First-principles data

perovskite YCrO3
functional: DFT-r2SCAN
net moment: 0.00 μB per formula unit

tetragonal Fe2Rh6Al3Ga in I4mm, #107
functional: DFT-r2SCAN
remark: another spin order may be lower
net moment: 8.78 μB per formula unit

In2Nb3Tc3Te6 in P-6
functional: r²SCAN+rVV10
net moment: 0.00 μB per formula unit

HfTi2O6 in C2/m
functional: DFT-r2SCAN
net moment: 0.00 μB per formula unit

tetragonal Ga3AlO6 in I41/amd, #141
functional: DFT-HSE06
net moment: 0.00 μB per formula unit

trigonal K3Fe2Co10As36 in P-3, #147
functional: DFT-PBEsol
net moment: 0.00 μB per formula unit

orthorhombic AlCrO2Cl2 in Pmm2, #25
functional: rVV10
remark: other calculations of this phase find no net moment
net moment: 3.0 μB per formula unit

orthorhombic BaSrRu2O6 in Imm2, #44
functional: DFT (LDA)
remark: doubtful; another spin order may be lower
net moment: 2.27 μB per formula unit

cubic perovskite BaCrO3
functional: DFT-PBEsol
remark: not the ground state
net moment: 2.0 μB per formula unit

rhombohedral Cu2Mg3S4 in R-3m, #166
functional: DFT-PBEsol
net moment: 0.00 μB per formula unit

tetragonal Fr2CuCl5 in P4/mmm, #123
functional: DFT-HSE06
remark: another spin order may be lower
net moment: 1.00 μB per formula unit

tetragonal Sc2NiGa8 in P4/mmm, #123
functional: DFT-r2SCAN
net moment: 0.00 μB per formula unit